We ran Boltzmann equation in PET-OMat, on a structure that the potential relaxed and DFT didn't on Fe2Al2As2O9 (Pbam) (temperature: 300) and found that its free path beyond which half of the heat is carried at 300 K by the Boltzmann equation in a learned potential is 44.6 nm, its lattice thermal conductivity along a at 300 K by the Boltzmann equation in a learned potential is 4.99 W/(m K) and its lattice thermal conductivity along b at 300 K by the Boltzmann equation in a learned potential is 7.36 W/(m K).